DFT results

At the r2SCAN level, Ta on Hf's site next to interstitial H in HfO2 in Pca21 shows a metastable trap level Et − Ev (2+/+) of 3.72 eV, a metastable trap level Et − Ev (+/0) of 2.18 eV and a metastable trap level Et − Ev (3−/4−) of 4.82 eV.